Calculated properties

NdCoGa (Pnma) | DFT-r2SCAN | cell volume 233.4 Å³ | number of formula units Z 4